BiHgOS (C2/m); r²SCAN+D4; total magnetic moment per formula unit 0.00 μB
Pd2B (P-3m1); r²SCAN; magnetic moment per formula unit 0.00 μB
thallium antimony sulfide (C2/c); r²SCAN; net magnetic moment 0.00 μB/formula unit
SbSc4Te4 (C2/m); r²SCAN+rVV10; total spin moment per formula unit 0.00 μB
Ni3Sn (Fm-3m); r²SCAN; magnetic moment 0.00 μB/formula unit
DyScSe3 (Pnma); r²SCANh (remark: 4f moments left out); total magnetic moment 0.00 μB per formula unit
CoFeHfTi (F-43m); r²SCAN; total magnetic moment 1.09 μB/formula unit
Cl2F4IrK (P42/mcm); r²SCAN; total moment μ_tot 0.00 μB per formula unit
NiFe (Pm-3m); GGA-PBEsol; magnetic moment per formula unit 3.48 μB
HMg5SiY (P4/nmm); r²SCAN; total spin moment per formula unit 0.00 μB
As2Br2SbV (P-6m2); LAK (remark: another spin order may be lower); total magnetic moment per formula unit 0.83 μB
Tl2TaV5O16 (Pm); r²SCAN; total spin moment 0.00 μB per formula unit
NiO6Os2 (P-31c); r²SCAN; magnetic moment 2.00 μB/formula unit
LiPd2Bi (Fm-3m); r²SCAN+rVV10; total magnetic moment per formula unit 0.00 μB
Al4CuO8Zn (F-43m); PBE+D3(BJ) (remark: another spin order may be lower); net magnetic moment 1.00 μB/formula unit
O4VW (P-421m); r²SCAN+U; net moment per formula unit 0.00 μB
delafossite CuNdO2; r²SCAN (remark: 4f moments left out); net moment per formula unit 0.00 μB
Cl8CrP (C2/c); r²SCAN+rVV10 (remark: the magnetic order is undecided); total magnetic moment 3.0 μB/formula unit
Fe4NaSb12 skutterudite; r²SCAN (remark: other calculations of this phase find no net moment); total moment μ_tot 3.00 μB per formula unit
F6Fe2Sr (C2/c); r²SCAN+U; magnetic moment 8.00 μB per formula unit
Lu2Co12Ge7 (P-6); GGA-PBE (remark: another spin order may be lower); total magnetic moment 2.3 μB/formula unit
potassium manganese fluoride (P21/m); HSEsol (remark: not the ground state); magnetic moment per formula unit 5.0 μB
FeNi2P2 (P3m1); r²SCAN; net magnetic moment 0.00 μB per formula unit
manganese telluride (P63/mmc); DFT-LDA (remark: not the ground state); total magnetic moment per formula unit 3.40 μB
Be3AlN3 (P63/mmc); HSE; net magnetic moment 0.00 μB/formula unit
Ag2Gd2S3Se (Cm); r²SCAN; magnetic moment per formula unit 0.00 μB
Nd2PbPd (Pmn21); r²SCAN (remark: 4f moments left out); net magnetic moment 0.00 μB per formula unit
Ba3Bi4KO12 (P-42m); r²SCAN+rVV10; total moment μ_tot 0.00 μB per formula unit
CoCuIrW (F-43m); GGA-PBEsol (remark: doubtful; another spin order may be lower); magnetic moment per formula unit 1.05 μB
USbTe (P4/nmm); r²SCAN; total spin moment per formula unit 2.80 μB
FeMn3Pt2 (P4/mmm); DFT-LDA (remark: another spin order may be lower); total magnetic moment 10.4 μB/formula unit
Cu2F8Pd (P21/c); r²SCAN; total moment μ_tot 0.00 μB per formula unit